{"formula": "VMn₅C₃", "sg": "P2/m", "case": "double counting: fixed, bands: pbesol, kelvin: 600", "xc": "PBEsol+DMFT at 600 K with a fixed double counting, paramagnetic", "paramagnet's gap by DMFT [eV]": 0.0, "mass enhancement by DMFT": 3.96, "electronic heat capacity coefficient γ by DMFT, per formula unit [mJ/(mol K²)]": 144.1, "paramagnet's largest lasting local moment along one axis by DMFT [μB]": 1.95, "largest instantaneous local moment along one axis by DMFT [μB]": 2.68}
{"formula": "Si₄Ge₃Sn", "sg": "Cm", "case": "-2% equibiaxial strain in (001)", "xc": "HSEsol", "remark": "doubtful", "theoretical band gap [eV]": 0.23}
{"formula": "ScPaTe4", "sg": "C2/m", "xc": "r²SCAN+rVV10", "electron mass within layers [m_e]": 7.0, "electron density of states mass [m_e]": 14, "effective density of conduction states at 300 K [per cm³]": 1.4e+21, "distance to the next conduction band [eV]": 0.03, "hole mass [m_e]": 0.70, "hole mass within layers [m_e]": 0.70}
{"formula": "LaRhH₂", "sg": "P4/mmm", "xc": "r2SCAN", "reflectance (450 nm) [%]": 37, "reflectance (550 nm) [%]": 39, "reflectance (633 nm) [%]": 46, "reflectance (650 nm) [%]": 46}
{"formula": "BeAl₂Se₄", "sg": "I4̄", "xc": "r2SCAN", "elastic constant (C11) [GPa]": 78.6, "elastic constant (C12) [GPa]": 38.9, "elastic constant (C13) [GPa]": 36.2, "elastic constant (C33) [GPa]": 82.2, "elastic constant (C44) [GPa]": 43.8, "elastic constant (C66) [GPa]": 47.7}
{"formula": "RbCdSbS3", "sg": "P21/m", "xc": "r²SCAN+rVV10", "electrons per atom (filled shells, Sb 5p)": 2.3, "electrons per atom (filled shells, S 3p)": 4.9, "band centre from the valence band top (filled shells, S 3p) [eV]": -1.83}
{"formula": "W₂TiMoS₈", "sg": "P3m1", "xc": "PBEsol+DMFT", "largest lasting moment of a d shell in the paramagnet [μB]": 0.061, "largest instantaneous moment of a d shell [μB]": 1.733, "mass enhancement of the quasiparticles": 1.065}
{"formula": "Nb₃Ru₅Ni₄", "sg": "Pmmm", "case": "under biaxial strain of -3% in the (100) plane, other dimensions fixed", "xc": "PBEsol", "theoretical band gap [eV]": 0.00}
{"formula": "RbNbSBr₄", "sg": "C2", "xc": "r²SCAN+rVV10 shifted to the HSE06 gap", "refractive index at long wavelengths": 2.18, "electronic permittivity": 4.75, "refractive index at 589 nm": 2.35, "birefringence at long wavelengths": 0.130, "birefringence at 589 nm": 0.144, "onset of direct absorption at 1 per μm [eV]": 2.78}
{"formula": "LiBa₂Si₃", "sg": "Fddd", "xc": "HSE06 + spin-orbit coupling", "undoped Seebeck coefficient (300 K) [μV/K]": -310, "undoped Seebeck coefficient (600 K) [μV/K]": -96}
{"formula": "Ti2CrMn5B2", "sg": "P4/mbm", "xc": "r2SCAN", "field gradient's asymmetry (B)": 0.36, "quadrupole coupling size (B) [MHz]": 0.306, "highest NQR line (B) [MHz]": 0.156}
{"formula": "CuAu-I ordered InGaAs₂", "sg": "P4̄m2", "case": "vacancy–silicon complex (V_As–Si_In), alloy with ordered site occupancy", "xc": "r2SCAN", "remark": "the host may rearrange around Si_In–v_As(0)", "metastable transition level above valence band (+1/0) [eV]": 0.13}